RaGdCuS3 (Cmcm) by r²SCAN => CBM effective mass 0.60 m_0
BaSi6N8 (Imm2, no. 44) by r²SCAN => CBM effective mass 1.30 m_0
LiNpSbS4 (Imma, no. 74) by r2SCAN+rVV10 => CBM effective mass 8.10 m_0
TlAcW2O8 (C2/c, no. 15) by r²SCAN => CBM effective mass 1.70 m_0
1T-tin diselenide (P-3m1, no. 164), -0.75% equibiaxial strain in (10-10) by r2SCAN+rVV10 => CBM effective mass 0.31 m_0 [experimental value: SnSe2 (P-3m1): electron mass = 0.4 m_e (single crystal, effective mass, n-type, uncertainty 0.2)]
LiYZnP2 (P3m1, no. 156) by r²SCAN => CBM effective mass 0.50 m_0
calcium stannate (P21/c, no. 14) by r²SCAN => CBM effective mass 0.39 m_0
Mg2CdZnO4 (P3m1) by vdW-DF-cx (remark: doubtful: the differences between the cells may be largely numerical noise or rounding) => CBM effective mass 0.23 m_0
ordered Cd0.2Zn0.8Se0.8S0.2 (Imm2, no. 44) by r²SCAN => CBM effective mass 0.14 m_0
ordered ZnS0.4Se0.4Te0.2 (R3m, no. 160) by AK13 => CBM effective mass 0.26 m_0
calcium metatantalate (C2/m, no. 12) by PBEsol+U => CBM effective mass 1.16 m_0
C24H20Cl2N4 (P-1) by r2SCAN+rVV10 => CBM effective mass 2.40 m_0
ordered Cd2PbSe1.5S0.5Te (C2, no. 5) by GGA-PBEsol => CBM effective mass 0.30 m_0
InSnF3 (P21/m, no. 11) by r2SCAN+rVV10 => CBM effective mass 1.10 m_0
CaMg2PAs (P3m1, no. 156) by r²SCAN => CBM effective mass 0.40 m_0
wolframite-type scandium tantalate (P2/c, no. 13), +2.4% [010] uniaxial strain, lateral dimensions fixed by vdW-DF-C09 (remark: doubtful) => CBM effective mass 2.19 m_0
ordered K0.5Na0.5TlCl4 (I-4, no. 82) by r2SCAN+rVV10 => CBM effective mass 0.61 m_0
ZrSn3F10 (Cmcm, no. 63) by r²SCAN => CBM effective mass 1.70 m_0
Ba2ScAsO6 (Fm-3m) by r²SCAN => CBM effective mass 0.58 m_0
Mg2GaSbN4 (Pmc21, no. 26) by r²SCAN => CBM effective mass 0.18 m_0
ordered Fe2TiSi0.5Ge0.5 (P4/mmm, no. 123), 1:1 superlattice by GGA-PBEsol (remark: doubtful: the gap is so narrow that the bands may be inverted) => CBM effective mass 0.92 m_0
strontium magnesium molybdate double perovskite (P21/c, no. 14) by r²SCAN => CBM effective mass 1.30 m_0
CaNF (C2/m, no. 12) by r²SCAN => CBM effective mass 2.00 m_0
RbLi2Be2F7 (P21/c) by r²SCAN => CBM effective mass 0.63 m_0